FeAl3Si2 in Pbcn, Ni substituting for Fe, 1 in 4 by SevenNet-0 (machine-learned potential) -> substitution energy 0.74 eV
niobium sulfide (Nb3S4) in P6_3/m, B replacing S (6-fold site), 1 in 16 by r2SCAN+D3(BJ)+SOC -> substitution energy 2.61 eV
AlAsIn5N5 in P1, Zn replacing In (site 3 of 5), 1 in 10 by r2SCAN+D3(BJ) -> substitution energy 0.58 eV
Sb3Se4 in R-3m, Br substituting for Se (3-fold site), 1 in 16 by BEEF-vdW -> substitution energy -0.04 eV
MoSSe3Ti in P-6m2, Sb replacing Ti, 1 in 6 by PET-OMat-S (machine-learned potential) (remark: doubtful: it includes the strain energy of another functional's geometry) -> substitution energy 4.09 eV
strontium aluminum telluride (SrAl2Te4) in P4/nbm, Mg replacing Al (site 2 of 2), 1 in 8 by DFT (PBEsol) -> substitution energy 0.22 eV
Al2AsP in P1, S replacing As (site 4 of 4), 1 in 8 by HSE06 hybrid DFT (remark: doubtful: it includes the strain energy of another functional's geometry) -> substitution energy 0.63 eV
RuAl2 intermetallic in Fddd, Fe replacing Ru, 1 in 16 by vdW-DF-cx (remark: doubtful: it includes the strain energy of another functional's geometry) -> substitution energy 1.13 eV